Formula  Symmetry  Case  expt.  Functional  Remark  Formation energy per atom [eV per atom]
Ta5Ge  Cmmm  -  -  GGA-PBEsol  -  -0.11
ordered In₂Te₀.₂₅Se₀.₂₅S₀.₅  Pmm2  1 + 1 superlattice  -  PET-MAD-S 1.6 (machine-learned potential)  -  -0.35
In0.75Mn0.25N  P63mc  random alloy  -  r2SCAN meta-GGA  -  -0.10
nickel oxide NiO  Fm3̄m  -  formation enthalpy -239.7 kJ/mol, or -1.242 eV/atom (298.15 K)  B3LYP  -  -1.42
PdNi2Al3  P4/mmm  -  -  r2SCAN meta-GGA  -  -0.74
ScSbNi2O6  R3  -  -  SCAN+rVV10  not the ground state; doubtful: it includes the strain energy of another functional's geometry  -2.16
intermetallic La₂RhNi₂  Immm  -  -  HSE06 hybrid DFT  -  -0.48
VRu2Si  Fm-3m  -  -  AM05  not the ground state; doubtful: it includes the strain energy of another functional's geometry  -0.60
NaLiInSbS4  P2/m  -  -  HSE06 hybrid DFT  -  -0.81
Y6RuSb2  P-62m  -  -  r2SCAN+rVV10  -  -0.78
KCa2PuO6  R3  -  -  r2SCAN+U  -  -2.73
sodium thallium cobalt chloride NaTlCo₂Cl₈  P1̄  -  -  r2SCAN+U+rVV10  -  -1.00
In4Al3Sb4As3  R3m  -  -  MS-B86bl  doubtful: it includes the strain energy of another functional's geometry  -0.19
In3Ga2P4As  Imm2  -  -  r2SCAN+rVV10  -  -0.38
intermetallic GaAl₈  I4/mmm  -  -  r2SCAN meta-GGA  -  0.03
lithium titanium arsenide Li₅TiAs₃  P2₁/c  -  -  HSE06 hybrid DFT  -  -0.84